Computed values

Q: What does r2SCAN+rVV10 give for monoclinic C4H8AgNO3S2 (P21/c)?
A: The band-gap shift per unit pressure is -140 meV/GPa, the calculated bandgap volume deformation potential αV is 2.09 eV, the calculated hydrostatic deformation potential of the lowest direct gap (dE/d ln V) is 2.09 eV and the bulk modulus −V(∂P/∂V) is 15.0 GPa.

Task: estimate the r2SCAN+rVV10 result for a Pt(111) coating on rutile-structured IrO2(100).
Answer: work of separation W_sep 2.26 J/m2, work of adhesion (capped at twice the metal surface energy) 2.26 J/m2 and film–substrate separation 1.86 Å